Calculated properties

When amorphous Zr29Y27Cu22Ti22 is calculated with DFT (r2SCAN) (remark: a learned potential made the glass), the resistivity ρ at 300 K (Kubo-Greenwood) is 203 μΩ cm.